## Sr12MgCo5Si12O42 (P1)
r²SCAN+U results
bulk modulus K: 96 GPa

## Gd3CuO6 (R-3)
r²SCAN+U+rVV10 results
bulk modulus K: 132 GPa

## Mg2NiAl3 (P63/mmc)
EAM (force field) results
bulk modulus K: 84 GPa

## β-dimolybdenum nitride
LAK results
bulk modulus K: 295 GPa
measured: Mo2N (phase not stated): bulk modulus = 301 GPa

## AgMg2InTe4 (I-42m)
r2SCAN meta-GGA results
bulk modulus K: 39 GPa

## MoCrCo2 (P4/mmm)
r2SCAN meta-GGA results
bulk modulus K: 174 GPa

## YSc4Ag5 (P4/mmm)
r2SCAN meta-GGA results
bulk modulus K: 85 GPa

## WC-type tantalum monocarbide
DFT (PBEsol) results
bulk modulus K: 310 GPa
measured: TaC (Fm-3m): bulk modulus = 330 GPa (298 K, isothermal)

## CaCd3F8 (Pm-3m)
DFT (PBEsol) results
bulk modulus K: 104 GPa

## InAlAs2 (R3m)
r²SCAN+rVV10 results
bulk modulus K: 68 GPa

## Mn3Cr3O8 (C2/m)
r²SCAN+U results
bulk modulus K: 181 GPa

## Co4SnS8 (F-43m)
r2SCAN meta-GGA results
bulk modulus K: 82 GPa

## MgThSe3 (Cmcm)
r2SCAN meta-GGA results
bulk modulus K: 70 GPa

## Y2PtSi (Amm2)
DFT (PBEsol) results
bulk modulus K: 100 GPa

## La4GaSi3 (Pmm2)
r2SCAN meta-GGA results
bulk modulus K: 64 GPa

## La2Ir4InSn3 (P-4m2)
r2SCAN meta-GGA results
bulk modulus K: 134 GPa

## Ca6Ge2N (Fm-3m)
r2SCAN meta-GGA results
bulk modulus K: 42 GPa

## CuFe(PO4)2 (R3)
r²SCAN+U results
bulk modulus K: 133 GPa

## Co2NiGa (P4/mmm)
PET-OMat-S (machine-learned potential) results
remark: doubtful: the cell is unstable against strain in DFT
bulk modulus K: 172 GPa

## Mg2CdY3Cu3 (Amm2)
PET-MAD-S 1.6 (machine-learned potential) results
bulk modulus K: 57 GPa

## SmZn12 (I4/mmm)
r2SCAN meta-GGA results
bulk modulus K: 94 GPa

## La2Pd2Au3 (C2/m)
PET-OMAD-S (machine-learned potential) results
bulk modulus K: 99 GPa

## Sr3B2N4 (Fd-3m)
r2SCAN meta-GGA results
bulk modulus K: 72 GPa

## Ba3VO5 (P4/ncc)
r²SCAN+U results
bulk modulus K: 66 GPa

## Sm4Ni3Rh (Pmm2)
r2SCAN meta-GGA results
bulk modulus K: 77 GPa

## Pt7Al (Fm-3m)
HISS results
bulk modulus K: 269 GPa

## Mn2F5 (Cmcm)
r²SCAN+U results
bulk modulus K: 79 GPa

## C8H6EuNO8 (P-1)
r²SCAN+rVV10 results
bulk modulus K: 23 GPa

## cubic BaF2 (Fm-3m)
HSE06+D3 results
bulk modulus K: 62 GPa
measured: bulk modulus = 57 GPa (cubic, polycrystal, 293 K)

## ZrTiZnN (P6_3mc)
r2SCAN meta-GGA results
bulk modulus K: 141 GPa

## In3PAs2 (Cmc2_1)
DFT (PBEsol) results
bulk modulus K: 58 GPa

## Pd3AgAu4 (I4/mmm)
r2SCAN meta-GGA results
bulk modulus K: 158 GPa